PET-OMAD-S (machine-learned potential) gives a neutral Nb-on-Pt antisite (5-fold site) in NbPt2Si3 (Pmc21) (24-atom cell, from the pure elements) a defect formation energy of 2.07 eV. GGA-PBE gives the neutral V_{W} defect in tetragonal ordered W0.5Mo0.5O3 (P4mm) (32-atom cell, from the pure elements) (remark: doubtful: it includes the strain energy of another functional's geometry) a defect formation energy of 16.52 eV. PET-OMAD-S (machine-learned potential) gives the neutral Mo_{Se} defect (next to 3 Ta) in hexagonal TaMoSe4 (P-6m2) (24-atom cell, from the pure elements) (remark: doubtful: it includes the strain energy of another functional's geometry) a defect formation energy of 4.37 eV. r²SCAN predicts that the neutral S_{Se} defect in trigonal Sn3S2Se (P-3m1) (24-atom cell, from the pure elements) (remark: doubtful: it includes the strain energy of another functional's geometry) has a defect formation energy of -0.01 eV.